1. Y6Co2Zn (Immm): r²SCAN K<sub>0</sub> 53 GPa
2. strontium chloride hydroxide (P6<sub>3</sub>mc), electrons as charge carriers: HSE06 with spin–orbit coupling maximum power factor per unit relaxation time (PF/τ) at 300 K 2.7 ×10¹⁰ W/(m K² s), maximum power factor per unit relaxation time (PF/τ) at 600 K 7.2 ×10¹⁰ W/(m K² s), maximum power factor per unit relaxation time (PF/τ) at 900 K 14 ×10¹⁰ W/(m K² s)
3. PdPt12Zn3 (P4/mmm): r²SCAN ω<sub>p</sub> 4.80 eV, r.m.s. Fermi speed 4.03 ×10⁵ m/s, ρ·λ 9.53 ×10⁻¹⁶ Ω m², lowest free-carrier plasma energy 4.61 eV, largest principal value of ω<sub>p</sub> 4.90 eV, figure of merit ρλ along the optimal transport axis 9.00 ×10⁻¹⁶ Ω m²
4. LaCoInO5 (C2/c): r2SCAN+U largest local moment 2.96 μB, magnetization 0.00 T, FM stabilisation energy against the most favourable competing order -24 meV per magnetic atom
5. Na₂Ca₂US₆ (No. 12): r2SCAN+rVV10 shifted to the HSE06 gap calculated absorption onset energy minus bandgap 0.36 eV, energy at which direct absorption first reaches 10 per micrometre 2.93 eV, α<sub>dir</sub>(589 nm) 0.00 per μm, ideal solar cell efficiency for a 0.5 μm thick absorber with direct absorption only 9.2 %
6. dicobalt diphosphate (C2/m): r2SCAN+U+rVV10 K<sub>0</sub> 146 GPa
7. K<sub>3</sub>Ni<sub>2</sub>AsO<sub>6</sub> (C2/m): r2SCAN+U m<sub>h</sub>* (7° from a*) 8.9 m₀, hole eff. mass (b direction) 10 m₀, hole effective mass at 7° from the c axis 25 m₀
8. C6H10O6 (C2): r2SCAN+rVV10 formation enthalpy -0.61 eV atom⁻¹
9. Cu(NH<sub>3</sub>)<sub>5</sub>F<sub>2</sub>·NH<sub>3</sub> (P2<sub>1</sub>): r2SCAN+rVV10 total magnetic moment per atom 0.00 μB/atom
10. CaFeSiO<sub>4</sub>·H<sub>2</sub>O (Cc): r2SCAN+U closest H–O contact distance 0.99 Å, closest Si–O contact distance 1.62 Å, closest Fe–O contact distance 2.00 Å, closest Ca–O contact distance 2.33 Å
11. rubidium nickel sulfide (Rb<sub>2</sub>NiS<sub>2</sub>) (Immm), (100) surface, 10.3 Å slab: LDA work function Φ 2.30 eV
12. Ba<sub>2</sub>Ca<sub>2</sub>BiSbS (I4mm), p-type carriers: HSE06 with spin–orbit coupling thermopower at 300 K for a doping level of 1e+18 cm⁻³ 399 μV/K, thermopower at 300 K for a doping level of 1e+19 cm⁻³ 208 μV/K, thermopower at 300 K for a doping level of 1e+20 cm⁻³ 63 μV/K, thermopower at 300 K for a doping level of 1e+21 cm⁻³ 14 μV/K
13. intermetallic Mo<sub>2</sub>PtRh (I4/mmm): r²SCAN ρ<sub>ph</sub>(300 K) in the ab plane 14.48 micro-ohm cm, phonon resistivity ρ<sub>ph</sub> parallel to c at T = 300 K 18.72 micro-ohm cm, electron-phonon coupling constant λ 0.658, electron mean free path at 300 K 6.756 nm
14. GaSiS3 (P-31m), holes: r2SCAN with spin–orbit coupling thermopower at 600 K for a doping level of 1e+18 cm⁻³ 733 μV/K, thermopower at 600 K for a doping level of 1e+19 cm⁻³ 535 μV/K, thermopower at 600 K for a doping level of 1e+20 cm⁻³ 336 μV/K, thermopower at 600 K for a doping level of 1e+21 cm⁻³ 137 μV/K
15. SrCaB12O8N8 (C2), temperature: 300: r²SCAN largest eigenvalue of κ<sub>lat</sub> (r2SCAN, phonon BTE, T = 300 K) 17.50 W m-1 K-1, κ<sub>L</sub> (avg., isotopically pure, 300 K, r2SCAN-BTE) 10.68 W m-1 K-1, proportion of heat-carrying phonon scattering due to four-phonon interactions in an r2SCAN BTE calculation at 300 K 14.5 %, phonon mean-free-path at a normalised accumulated thermal conductivity of 0.5 at 300 K (Peierls–Boltzmann equation, r²SCAN) 10.9 nm, lattice thermal conductivity κ<sub>a</sub> at 300 K from r2SCAN BTE calculations 4.96 W m-1 K-1, κ<sub>ph</sub>(300 K) parallel to b from the Peierls–Boltzmann equation at the r²SCAN level 17.50 W m-1 K-1
16. MgRuGe (P4/nmm): r²SCAN ⟨V<sub>Bader</sub>⟩(Mg) 6.6 Å3, ⟨V<sub>Bader</sub>⟩(Ru) 20.1 Å3, ⟨V<sub>Bader</sub>⟩(Ge) 25.0 Å3